Crystal, Symmetry, Case, observed, Method, Remark, Result
YAg3Cl6, R-3, -, -, r2SCAN+rVV10, -, energy separation between the two highest valence bands 0.00 eV
SrPd4Sn12, Im-3, -, -, r2SCAN+rVV10, -, shear modulus G 12 GPa; Young's modulus E 34 GPa
Mg-Cu-Zn compound MgCu3Zn2, #194, -, -, DFT (r2SCAN), -, shear modulus G 46.4 GPa; Young's modulus E 121 GPa; negative ratio of transverse to axial strain 0.30; density ρ 7.04 g/cm^3; K 97.8 GPa; A^U 0.14
sodium platinum telluride Na2PtTe2, #71, -, -, HSE06+D3, -, calculated Eg^dir 1.90 eV; density ρ 5.81 g/cm^3; formation energy with respect to competing phases 172 meV/atom
strontium iron aluminum oxide Sr2FeAlO6, #123, -, -, r2SCAN+U, -, Sr RMS displacement per axis at 0 K 0.038 Å; Fe RMS displacement per axis at 0 K 0.034 Å; Al RMS displacement per axis at 0 K 0.045 Å; O RMS displacement per axis at 0 K 0.057 Å
InAlGa2P2Bi2, #38, -, -, GAM, -, cell volume per atom 29 Å3/atom
Cr3Si, Pm-3n, -, -, DFT (r2SCAN), -, imaginary part of the interband dielectric function at 0.5 eV 40; imaginary part of the interband dielectric function at 0.75 eV 44; imaginary part of the interband dielectric function at 1 eV 34; imaginary part of the interband dielectric function at 1.25 eV 38; imaginary part of the interband dielectric function at 1.5 eV 37; imaginary part of the interband dielectric function at 2 eV 37
sodium cobalt oxide Na7Co2O6, #15, -, -, LAK, -, a 14.480 Å; b 5.705 Å; c-axis length 10.563 Å; β 105.25 degrees
chalcopyrite copper aluminium diselenide, -, -, -, DFT (r2SCAN), -, "lattice thermal conductivity κa at 300 K from r2SCAN BTE calculations 5.56 W/m-K; component of the lattice thermal conductivity tensor along b at 300 K (DFT-r2SCAN, BTE) 5.56 W/m-K; phonon thermal conductivity along the c axis at 300 K from r2SCAN Boltzmann transport calculations 6.04 W/m-K; phonon mean-free-path at a normalised accumulated thermal conductivity of 0.5 at 300 K (Peierls–Boltzmann equation, r²SCAN) 144.3 nm; average lattice thermal conductivity κL at 300 K without isotope scattering (Boltzmann transport equation, r2SCAN) 5.77 W/m-K; four-phonon scattering fraction for heat-carrying modes at 300 K from the Boltzmann transport equation with r2SCAN 14.6 %"
Mg2AsN3, Cmc21, -, -, DFT (r2SCAN), -, hull distance 0.0 meV/atom; cohesive energy (E_coh) 4.10 eV per atom; density ρ 3.83 g/cm^3
rubidium copper telluride RbCuTe, #194, -, -, DFT (r2SCAN), -, reciprocal of the direction-averaged inverse hole effective mass 0.221 mₑ
TaFeNi2, P4/mmm, -, -, DFT (r2SCAN), -, mean Bader effective charge QB of Ta 1.20 e; mean Bader effective charge QB of Fe -0.13 e; mean Bader effective charge QB of Ni -0.53 e
CsAuPaS3, Cmcm, -, -, r2SCAN+rVV10, -, cell volume per atom 28 Å3/atom
scandium carbodiimide (Sc2(CN2)3), #167, "Zn-on-Sc substitution (Zn_Sc), μi fixed by the host's decomposition phases", -, r2SCAN with HSE06 band edges, further charges may be stable, formation energy at the VBM for charge state 0 2.54 eV; formation energy at the VBM for charge state -1 3.56 eV
MgHg2CdS4, I-42m, -, -, HSE06 with spin-orbit coupling, -, calculated VBM–CBM gap 1.7 eV
CdYCaNaF8, #119, -, -, DFT (r2SCAN), -, hull distance 16 meV/atom; cohesive energy (E_coh) 4.96 eV per atom; density ρ 4.38 g/cm^3
silver copper chloride AgCu2Cl6, #2, -, -, r2SCAN + SOC, -, spin magnetization 0.18 T
PtHf2S5Se, #156, under uniaxial strain of -1% in the [1-100] direction, -, PET-MAD-S 1.6+D3(BJ) (machine-learned potential), -, wavenumber of the lowest-lying optical phonon at the Brillouin zone centre (negative if imaginary) 21.39 cm^-1
cesium lithium samarium bromide Cs2LiSmBr6, #225, -, -, r2SCAN+rVV10, -, cell volume per atom 34 Å3/atom
potassium copper chloride K2Cu2Cl7, #2, -, -, r2SCAN+rVV10 shifted to the HSE06 gap, -, calculated blueshift of the absorption onset from the bandgap 0.01 eV; photon energy hν at the 10 per micron onset of direct absorption 0.86 eV; α at 589 nm (direct transitions only) 21 per μm; ideal solar conversion efficiency of a 0.5 micron thick PV cell without phonon-assisted absorption 26.2 %
perovskite lanthanum lutetium oxide, -, "O vacancy (V_O), 4c (0.45, 0.25, 0.62)", -, r2SCAN with HSE06 band edges, further charges may be stable, "0–0 transition energy for electron capture starting from charge state +2 3.28 eV; structural relaxation energy after a defect of charge +2 captures an electron 0.81 eV; average phonon energy ⟨ħω⟩ for electron trapping at a defect of charge +2 49 meV; S (Huang–Rhys, lower bound) for e⁻ capture at q = +2 16.7; configuration-coordinate crossing-point barrier for electron capture by the +2 charge state 1.88 eV; luminescence peak if a centre of charge +2 captures an electron radiatively 2.47 eV"
Ta9W, P4/m, -, -, DFT (r2SCAN), -, net magnetic moment μ 0.0 μB per atom
Ni/4H-SiC(0001), -, -, "Ni on SiC (4H): Schottky barrier for electrons = 1.75 eV ((0001) face, 300 K, n-type, Si face, C-V), Schottky barrier for holes = 1.31 eV ((0001) face, p-type, ideality 1.29, I-V)", r2SCAN with HSE06 band edges, this method failed its lab check, n-type Schottky barrier height 1.66 eV; p-type Schottky barrier height 1.47 eV
Mn-Fe-Rh compound Mn2FeRh9, #123, -, -, DFT (r2SCAN), -, maximum spin moment within an atomic sphere 3.73 Bohr magnetons
MnCr2S4, C2/m, at 600 K, -, DFT (r2SCAN), -, cubic force at classical thermal amplitudes (% of harmonic) 23; four-phonon scattering as a percentage of all scattering of heat-carrying phonons 15; off-diagonal contribution to lattice thermal conductivity in percent 9
amorphous Hf0.5Mg0.5O1.29N0.14 on 3C-SiC, -, -, -, r2SCAN with hybrid band edges, a learned potential made the glass; this method failed its lab check, conduction band discontinuity (insulator minus the semiconductor) 2.402 eV; valence band discontinuity (barrier for holes from the semiconductor into the insulator) 0.667 eV
C12H14N4S2, #2, -, -, r2SCAN+rVV10, without LO-TO splitting, maximum zone-center phonon frequency (no LO-TO splitting) 3201 cm^-1
double perovskite Mn2LaBaO6, -, -, "saturation moment per atom = 0.6 μB (A-site ordered perovskite, tetragonal, in 5 T field, magnetization)", r2SCAN+U, -, net magnetic moment μ 0.7 μB per atom
cadmium palladium fluoride CdPdF6, #148, absolute temperature 300 K, -, DFT (r2SCAN), -, heat-carrier mean free path (median) 22 nm; κ-weighted median phonon speed 2.7 km/s; κ-weighted median phonon relaxation time 7.8 ps
V-Sn compound V2Sn, #139, -1% biaxial strain parallel to (100), -, GAM, -, electronic density of states near the Fermi level (within about 0.2 eV) 0.717 states/eV per atom; average Fermi velocity 3.224 10⁵ m/s; E(ε) − E(0) 3.003 meV/atom; average in-plane stress (σxx + σyy)/2 (tensile > 0) -2.648 GPa
TlInTe2(211) grown on AlSb(110), -, -, -, r2SCAN+rVV10, -, interfacial work of separation 0.43 J m-2; minimum interfacial distance 2.67 Å; interfacial dipole energy -0.12 eV
MoW2Se2S4, #156, -, -, r2SCAN+rVV10, -, W–S nearest-neighbor distance 2.42 Å; Mo–Se nearest-neighbor distance 2.51 Å